Simulation summary

Within r²SCAN+rVV10, SrCaSi(100)/ZnF₂(100) is found to have an interfacial work of separation of 2.16 J/m2, a d_min (film–substrate) of 2.17 Å and an interface dipole potential step ΔV of -2.37 eV. Within r²SCAN+rVV10, Au(100)/HfH₂(101) is found to have an interfacial work of separation of 2.85 J/m2, a d_min (film–substrate) of 2.40 Å and a work function of Au minus that of HfH₂ of 1.35 eV. Within r²SCAN+rVV10, LaCu₂(101̄1)/SnSe(010) [Cmcm] (remark: this method failed a lab check: work of separation) is found to have an interfacial work of separation of 1.22 J/m2. Rh(111) on top of Al₂O₃(0001) (corundum structure) was studied in r²SCAN+rVV10 (remark: this method failed a lab check: a work of adhesion's change between two substrates), where its interfacial work of separation equals 1.35 J/m2, its adhesion work (no more than twice the surface energy of the metal) equals 1.35 J/m2 and its contact angle θ equals 120 degrees. Within r²SCAN+rVV10, P4/mmm MnIr(112) on Pnma Nd2S3(100) (remark: this method failed a lab check: work of separation) is found to have an interfacial work of separation of 1.93 J/m2. P63/mmc Lu(10-11) on I41md NbAs(101) was studied in r²SCAN+rVV10, where its interfacial work of separation equals 3.91 J/m2, its d_min (film–substrate) equals 2.81 Å and its work function of Lu minus that of NbAs equals -1.87 eV. GaP(110)/AlNbO₄(201̄), coincidence cell 2 was studied in r²SCAN+rVV10, where its interfacial work of separation equals 0.329 J/m2, its d_min (film–substrate) equals 1.95 Å and its interface dipole potential step ΔV equals 0.219 eV. Al₃Sc(111) on top of Si₃N₄(101̄0) (β-silicon nitride structure) was studied in r²SCAN+rVV10 (remark: this method failed its lab check), where its interfacial work of separation equals 2.36 J/m2, its adhesion work (no more than twice the surface energy of the metal) equals 2.36 J/m2 and its contact angle θ equals 55 degrees. Au(111)/Li₂PdO₂(011) was studied in r²SCAN+rVV10 (remark: this method failed a lab check: work of separation), where its interfacial work of separation equals 0.903 J/m2. Within r²SCAN+rVV10, P-3m1 TiS2(0001) on Fm-3m MgO(100) is found to have an interfacial work of separation of 0.446 J/m2, a d_min (film–substrate) of 2.87 Å and an interface dipole potential step ΔV of 0.590 eV. Pm-3n W(100) on Fm-3m Cu(100) was studied in r²SCAN+rVV10, where its interfacial work of separation equals 4.77 J/m2, its d_min (film–substrate) equals 2.48 Å and its work function of W minus that of Cu equals 0.552 eV. Within r²SCAN+rVV10, Au(110)/tetragonal BaTiO₃(100), coincidence cell 4 (remark: this method failed a lab check: work of separation) is found to have an interfacial work of separation of 1.04 J/m2. Ba₂ZrS₄(001)/AlAs(100) was studied in r²SCAN+rVV10, where its interfacial work of separation equals 0.793 J/m2, its d_min (film–substrate) equals 2.27 Å and its interface dipole potential step ΔV equals -2.36 eV. Within r²SCAN+rVV10, R-3c InBO3(10-11) on C2/c Ta2O5(100) is found to have an interfacial work of separation of 1.09 J/m2, a d_min (film–substrate) of 2.15 Å and an interface dipole potential step ΔV of -0.389 eV. Within r²SCAN+rVV10, Xe(100)/PbTe(100) is found to have an interfacial work of separation of 0.162 J/m2, a d_min (film–substrate) of 4.00 Å and an interface dipole potential step ΔV of -0.214 eV. Within r²SCAN+rVV10, P-3m1 Ta2C(01-11) on Pm-3m SrTiO3(110) (remark: this method failed a lab check: work of separation) is found to have an interfacial work of separation of 2.20 J/m2. Cr(110) on N-ended Ti3AlN(111) (antiperovskite structure) was studied in r²SCAN+rVV10, where its interfacial work of separation equals 4.12 J/m2, its adhesion work (no more than twice the surface energy of the metal) equals 4.12 J/m2, its contact angle θ equals 72 degrees and its vertical distance across the interface equals 1.20 Å. Within r²SCAN+rVV10, Pt(111)/cubic CdS(111)B, coincidence cell 2 (remark: this method failed a lab check: work of separation) is found to have an interfacial work of separation of 1.84 J/m2. Within r²SCAN+rVV10, Fm-3m Pt(111) on Fm-3m BaF2(111) (remark: this method failed a lab check: work of separation) is found to have an interfacial work of separation of 0.61 J/m2. orthorhombic BaTiO₃(010)/LaTaO₄(100) was studied in r²SCAN+rVV10, where its interfacial work of separation equals 1.34 J/m2, its d_min (film–substrate) equals 2.36 Å and its interface dipole potential step ΔV equals 0.26 eV. Y₂C(101̄4)/CdO(100) was studied in r²SCAN+rVV10 (remark: this method failed a lab check: work of separation), where its interfacial work of separation equals 2.03 J/m2. SnO(001)/Pb₂OClF(010) was studied in r²SCAN+rVV10, where its interfacial work of separation equals 0.21 J/m2, its d_min (film–substrate) equals 3.12 Å and its interface dipole potential step ΔV equals -0.06 eV. CoAl(110) on top of C(111) (diamond structure) was studied in r²SCAN+rVV10 (remark: this method failed its lab check), where its interfacial work of separation equals 1.79 J/m2, its adhesion work (no more than twice the surface energy of the metal) equals 1.79 J/m2 and its contact angle θ equals 109 degrees. Within r²SCAN+rVV10, I4/mmm Pt2Si(101) on I4/mmm TiGa3(101) is found to have an interfacial work of separation of 2.96 J/m2, a d_min (film–substrate) of 2.43 Å and a work function of Pt₂Si minus that of TiGa₃ of 0.63 eV. ZnSiAs₂(100)/TiO₂(112) [I4₁/amd] was studied in r²SCAN+rVV10, where its interfacial work of separation equals 0.55 J/m2, its d_min (film–substrate) equals 2.01 Å and its interface dipole potential step ΔV equals -0.64 eV. Within r²SCAN+rVV10, ScB₂(101̄1)/PtSe₂(0001) is found to have an interfacial work of separation of 1.24 J/m2, a d_min (film–substrate) of 2.06 Å and a work function of ScB₂ minus that of PtSe₂ of -1.13 eV. Within r²SCAN+rVV10, P63/mmc Co(0001) on P-4m2 AlInAs2(100) [zincblende (110)] (remark: this method failed a lab check: work of separation) is found to have an interfacial work of separation of 2.07 J/m2. LaAsTe(100)/InSe(0001) [P6̄m2] was studied in r²SCAN+rVV10, where its interfacial work of separation equals 0.56 J/m2, its d_min (film–substrate) equals 3.17 Å and its interface dipole potential step ΔV equals -2.24 eV. Within r²SCAN+rVV10, P213 RuSi(100) on P-3m1 MgAl2C2(10-11) is found to have an interfacial work of separation of 2.21 J/m2, a d_min (film–substrate) of 1.95 Å and an interface dipole potential step ΔV of 1.24 eV. Within r²SCAN+rVV10, LuS(100)/CrB(111) is found to have an interfacial work of separation of 2.46 J/m2, a d_min (film–substrate) of 2.44 Å and a work function of LuS minus that of CrB of -2.64 eV. AlInP₂(100) [zincblende (110)]/Sr₂Nb₂O₇(010) was studied in r²SCAN+rVV10, where its interfacial work of separation equals 1.23 J/m2, its d_min (film–substrate) equals 1.88 Å and its interface dipole potential step ΔV equals 1.97 eV. Fm-3m ZrN(100) on Pna21 ZnSiN2(010) was studied in r²SCAN+rVV10 (remark: this method failed a lab check: work of separation), where its interfacial work of separation equals 1.74 J/m2.